First-principles data

| compound | space group | theory | result |
|---|---|---|---|
| beta-nickel oxyhydroxide | C2/m, No. 12 | r2SCAN+U | net magnetisation per formula unit 0.00 μB |
| Co4Ni | Immm, No. 71 | MS-B86bl | net magnetisation per formula unit 7.75 μB |
| AuCrTe4 | P2_1/c, No. 14 | r²SCAN | magnetic moment 0.00 μB/formula unit |
| Ba4P4Si | P4_2/nmc, No. 137 | LAK | net moment per formula unit 0.00 μB |